Calculated properties

DFT-r2SCAN gives trigonal LaSnSbO6 (space group P312) a largest eigenvalue of κ_lat (r2SCAN, phonon BTE, T = 300 K) of 9.42 W m⁻¹ K⁻¹.
DFT-r2SCAN predicts that InSb-I (temperature: 300) (remark: without scattering by electrons) has a largest eigenvalue of κ_lat (r2SCAN, phonon BTE, T = 300 K) of 16.03 W m⁻¹ K⁻¹, an average LTC at room temperature excluding isotope scattering, from r2SCAN Boltzmann transport calculations of 16.14 W m⁻¹ K⁻¹, a lattice contribution to the thermal conductivity along a at room temperature (Boltzmann transport, r2SCAN functional) of 16.03 W m⁻¹ K⁻¹, a component of the lattice thermal conductivity tensor along b at room temperature (DFT-r2SCAN, BTE) of 16.03 W m⁻¹ K⁻¹ and a phonon thermal conductivity along the c axis at room temperature from r2SCAN Boltzmann transport calculations of 16.03 W m⁻¹ K⁻¹. In the lab, it shows a thermal conductivity of 18 W/(m K) (1e+17 carriers per cm³, 273 K, n-type) and a thermal conductivity of 15.5 W/(m K) (lattice part).